First-principles data

Q: What does r2SCAN+rVV10 give for elpasolite Cs2KGdCl6?
A: The field gradient Vzz (Cs) is 0.00 ×10²¹ V/m², the field gradient Vzz (K) is 0.00 ×10²¹ V/m², the field gradient Vzz (Gd) is 0.00 ×10²¹ V/m², the field gradient Vzz (Cl) is 1.61 ×10²¹ V/m², the field gradient's asymmetry (Cl) is 0.00 and the quadrupole coupling size (Cl) is 3.18 MHz.

Task: estimate the r²SCAN result for ZrTi4Ni in P4/mmm.
Answer: field gradient Vzz (Zr) -7.07 ×10²¹ V/m², field gradient's asymmetry (Zr) 0.00, quadrupole coupling size (Zr) 30.1 MHz, highest NQR line (Zr) 9.03 MHz, field gradient Vzz (Ni) -2.78 ×10²¹ V/m² and field gradient's asymmetry (Ni) 0.00

Task: estimate the r²SCAN result for Sc2MnGa3 in Fmmm.
Answer: field gradient Vzz (Mn) 7.30 ×10²¹ V/m², field gradient's asymmetry (Mn) 0.03, quadrupole coupling size (Mn) 58.2 MHz and highest NQR line (Mn) 17.5 MHz

Q: What does r²SCAN give for Rh3PtIn4 in I4/mmm?
A: The field gradient Vzz (In) is -2.09 ×10²¹ V/m², the field gradient's asymmetry (In) is 0.56, the quadrupole coupling size (In) is 39.1 MHz and the highest NQR line (In) is 6.35 MHz.

Q: What does r²SCAN give for Sr6PdAu2 in Pnnm?
A: The field gradient Vzz (Pd) is -1.23 ×10²¹ V/m², the field gradient's asymmetry (Pd) is 0.23, the quadrupole coupling size (Pd) is 19.6 MHz and the highest NQR line (Pd) is 5.82 MHz.

Task: estimate the r2SCAN+U+rVV10 result for TlCrBr3 in Pm-3m.
Answer: field gradient Vzz (Tl) 0.00 ×10²¹ V/m², field gradient Vzz (Cr) 0.00 ×10²¹ V/m², field gradient Vzz (Br) 25.2 ×10²¹ V/m², field gradient's asymmetry (Br) 0.00, quadrupole coupling size (Br) 188 MHz and highest NQR line (Br) 94.0 MHz

Task: estimate the r²SCAN result for La2Mg3Pd2 in C2/m.
Answer: field gradient Vzz (La) 4.05 ×10²¹ V/m², field gradient's asymmetry (La) 0.99, quadrupole coupling size (La) 20.2 MHz, highest NQR line (La) 3.87 MHz, field gradient Vzz (Pd) 10.2 ×10²¹ V/m² and field gradient's asymmetry (Pd) 0.69

Q: What does r²SCAN give for Pd4SiP in Pnma?
A: The field gradient Vzz (Si) is 0.65 ×10²¹ V/m², the field gradient's asymmetry (Si) is 0.52, the field gradient Vzz (P) is -2.60 ×10²¹ V/m² and the field gradient's asymmetry (P) is 0.41.

Task: estimate the r²SCAN result for ullmannite (NiSbS).
Answer: field gradient Vzz (Ni) -0.14 ×10²¹ V/m², field gradient's asymmetry (Ni) 0.00, quadrupole coupling size (Ni) 0.553 MHz, highest NQR line (Ni) 0.277 MHz, field gradient Vzz (Sb) 31.5 ×10²¹ V/m² and field gradient's asymmetry (Sb) 0.00

Q: What does r²SCAN give for LaYMn2Si2 in P4mm?
A: The field gradient Vzz (La) is 1.75 ×10²¹ V/m², the field gradient's asymmetry (La) is 0.00, the quadrupole coupling size (La) is 8.74 MHz, the highest NQR line (La) is 1.87 MHz, the field gradient Vzz (Y) is 1.98 ×10²¹ V/m² and the field gradient's asymmetry (Y) is 0.00.

Q: What does r²SCAN give for Fe3Ru in P4/mmm?
A: The field gradient Vzz (Ru) is -4.62 ×10²¹ V/m², the field gradient's asymmetry (Ru) is 0.00, the quadrupole coupling size (Ru) is 51.4 MHz and the highest NQR line (Ru) is 15.4 MHz.

Q: What does r²SCAN give for La2Au3Zn2 in Cmcm?
A: The field gradient Vzz (Zn) is -4.14 ×10²¹ V/m², the field gradient's asymmetry (Zn) is 0.44, the quadrupole coupling size (Zn) is 12.2 MHz and the highest NQR line (Zn) is 3.53 MHz.

Q: What does r²SCAN give for Ta2FePtSn2 in I-42d?
A: The field gradient Vzz (Ta) is 3.02 ×10²¹ V/m², the field gradient's asymmetry (Ta) is 0.91, the quadrupole coupling size (Ta) is 232 MHz, the highest NQR line (Ta) is 45.2 MHz, the field gradient Vzz (Fe) is 0.79 ×10²¹ V/m² and the field gradient's asymmetry (Fe) is 0.00.

Q: What does r²SCAN give for MgRhPd2B in P4/mmm?
A: The field gradient Vzz (Mg) is 0.50 ×10²¹ V/m², the field gradient's asymmetry (Mg) is 0.00, the quadrupole coupling size (Mg) is 2.39 MHz, the highest NQR line (Mg) is 0.718 MHz, the field gradient Vzz (Rh) is -1.95 ×10²¹ V/m² and the field gradient's asymmetry (Rh) is 0.00.

Q: What does r²SCAN give for Mg4Al3 in P6/mmm?
A: The field gradient Vzz (Al) is 1.31 ×10²¹ V/m², the field gradient's asymmetry (Al) is 0.37, the quadrupole coupling size (Al) is 4.63 MHz and the highest NQR line (Al) is 1.36 MHz.

Task: estimate the r²SCAN result for Nb4Rh5Zn in P4/mmm.
Answer: field gradient Vzz (Zn) -0.36 ×10²¹ V/m², field gradient's asymmetry (Zn) 0.00, quadrupole coupling size (Zn) 1.05 MHz and highest NQR line (Zn) 0.315 MHz

Q: What does r2SCAN+rVV10 give for CsRb2InP2 in Ibam?
A: The field gradient Vzz (P) is -6.51 ×10²¹ V/m² and the field gradient's asymmetry (P) is 0.27.

Q: What does r2SCAN+rVV10 give for Na4PoSe in P4/mmm?
A: The field gradient Vzz (Na) is -0.174 ×10²¹ V/m², the field gradient's asymmetry (Na) is 0.92, the quadrupole coupling size (Na) is 0.436 MHz, the highest NQR line (Na) is 0.247 MHz, the field gradient Vzz (Po) is 14.0 ×10²¹ V/m² and the field gradient's asymmetry (Po) is 0.00.

Q: What does r²SCAN give for Ti2CoNiPt2Al2 in P-4m2?
A: The field gradient Vzz (Al) is -0.14 ×10²¹ V/m², the field gradient's asymmetry (Al) is 0.87, the quadrupole coupling size (Al) is 0.488 MHz and the highest NQR line (Al) is 0.132 MHz.

Task: estimate the r²SCAN result for CaUO2(SeO3)2 in P-1.
Answer: field gradient Vzz (Ca) -2.40 ×10²¹ V/m², field gradient's asymmetry (Ca) 0.94, quadrupole coupling size (Ca) 2.37 MHz, highest NQR line (Ca) 0.460 MHz, field gradient Vzz (U) 87.5 ×10²¹ V/m² and field gradient's asymmetry (U) 0.17

Task: estimate the r2SCAN+rVV10 result for TlBaTeBr in R-3m.
Answer: field gradient Vzz (Tl) 0.73 ×10²¹ V/m², field gradient's asymmetry (Tl) 0.00, field gradient Vzz (Ba) 3.24 ×10²¹ V/m², field gradient's asymmetry (Ba) 0.00, quadrupole coupling size (Ba) 18.5 MHz and highest NQR line (Ba) 9.25 MHz

Task: estimate the r²SCAN result for Zr2Co2Pt in P4/mbm.
Answer: field gradient Vzz (Zr) 2.69 ×10²¹ V/m², field gradient's asymmetry (Zr) 0.80, quadrupole coupling size (Zr) 11.5 MHz, highest NQR line (Zr) 3.13 MHz, field gradient Vzz (Co) 3.86 ×10²¹ V/m² and field gradient's asymmetry (Co) 0.23

Task: estimate the r²SCAN result for NbIrPd in Cmcm.
Answer: field gradient Vzz (Nb) -2.21 ×10²¹ V/m², field gradient's asymmetry (Nb) 0.49, quadrupole coupling size (Nb) 17.1 MHz, highest NQR line (Nb) 2.79 MHz and field gradient Vzz (Pd) 3.81 ×10²¹ V/m²

Task: estimate the r2SCAN+rVV10 result for C12H2Cl2N8O14 in P21/c.
Answer: field gradient Vzz (H) 2.64 ×10²¹ V/m², field gradient's asymmetry (H) 0.18, quadrupole coupling size (H) 0.183 MHz, highest NQR line (H) 0.145 MHz, field gradient Vzz (Cl) 39.2 ×10²¹ V/m² and field gradient's asymmetry (Cl) 0.22

Q: What does r²SCAN give for YIrIn4Ga in P4/mmm?
A: The field gradient Vzz (Ga) is 3.91 ×10²¹ V/m², the field gradient's asymmetry (Ga) is 0.00, the quadrupole coupling size (Ga) is 16.2 MHz and the highest NQR line (Ga) is 8.08 MHz.

Q: What does r²SCAN give for Y3MgIr2PdZn2 in Amm2?
A: The field gradient Vzz (Mg) is -0.71 ×10²¹ V/m², the field gradient's asymmetry (Mg) is 0.51, the quadrupole coupling size (Mg) is 3.40 MHz, the highest NQR line (Mg) is 0.976 MHz, the field gradient Vzz (Pd) is 6.49 ×10²¹ V/m² and the field gradient's asymmetry (Pd) is 0.95.

Q: What does r²SCAN give for MgTaNi14 in P4/mmm?
A: The field gradient Vzz (Mg) is 0.09 ×10²¹ V/m², the field gradient's asymmetry (Mg) is 0.00, the quadrupole coupling size (Mg) is 0.423 MHz, the highest NQR line (Mg) is 0.127 MHz, the field gradient Vzz (Ta) is -5.12 ×10²¹ V/m² and the field gradient's asymmetry (Ta) is 0.00.

Q: What does r2SCAN+rVV10 give for Tl2ReBr4Cl2 in C2/m?
A: The field gradient Vzz (Tl) is 2.55 ×10²¹ V/m², the field gradient's asymmetry (Tl) is 0.84, the field gradient Vzz (Re) is -10.3 ×10²¹ V/m², the field gradient's asymmetry (Re) is 0.06, the quadrupole coupling size (Re) is 485 MHz and the highest NQR line (Re) is 145 MHz.

Q: What does r2SCAN+rVV10 give for Tl2ReI2Cl4 in C2/m?
A: The field gradient Vzz (I) is 40.7 ×10²¹ V/m², the field gradient's asymmetry (I) is 0.03, the quadrupole coupling size (I) is 678 MHz, the highest NQR line (I) is 203 MHz, the field gradient Vzz (Cl) is 13.2 ×10²¹ V/m² and the field gradient's asymmetry (Cl) is 0.05.

Q: What does r²SCAN give for Pd8Sn2P in C2/m?
A: The field gradient Vzz (Sn) is -8.59 ×10²¹ V/m², the field gradient's asymmetry (Sn) is 0.27, the field gradient Vzz (P) is 5.31 ×10²¹ V/m² and the field gradient's asymmetry (P) is 0.33.

Q: What does r2SCAN+U give for CuCrTaO6 in P42nm?
A: The field gradient Vzz (Cu) is -0.21 ×10²¹ V/m², the field gradient's asymmetry (Cu) is 0.89, the quadrupole coupling size (Cu) is 1.10 MHz, the highest NQR line (Cu) is 0.620 MHz, the field gradient Vzz (Cr) is -7.07 ×10²¹ V/m² and the field gradient's asymmetry (Cr) is 0.53.

Q: What does r²SCAN give for Zn4Al in I4/m?
A: The field gradient Vzz (Zn) is -0.48 ×10²¹ V/m², the field gradient's asymmetry (Zn) is 0.99, the quadrupole coupling size (Zn) is 1.42 MHz, the highest NQR line (Zn) is 0.376 MHz, the field gradient Vzz (Al) is 0.05 ×10²¹ V/m² and the field gradient's asymmetry (Al) is 0.01.